{"formula": "Hf2TiC2N", "sg": "P3m1", "xc": "r2SCAN meta-GGA", "atomic volume [A^3/atom]": 11.5}